Simulation summary

compound & symmetry & functional & result \\
\hline
F2 Nb1 O4 Rb5 & Amm2, orthorhombic & r2SCAN & Nb–O nearest-neighbor distance 1.86 Å; Rb–O nearest-neighbor distance 2.73 Å; Rb–F nearest-neighbor distance 2.74 Å \\
Al4 Pd5 Ta1 & P4/mmm, tetragonal & r2SCAN & Pd–Al nearest-neighbor distance 2.60 Å; Ta–Pd nearest-neighbor distance 2.87 Å \\
Al6 Nb1 Zr1 & P4/mmm, tetragonal & r2SCAN & d$_{NN}$(Al–Al) 2.75 Å; Nb–Al nearest-neighbor distance 2.75 Å; Zr–Al nearest-neighbor distance 2.75 Å \\
K2Ho2PaSe6 & C2/m & r²SCAN+rVV10 & Ho–Se nearest-neighbor distance 2.85 Å; Pa–Se nearest-neighbor distance 2.86 Å; K–Se nearest-neighbor distance 3.28 Å \\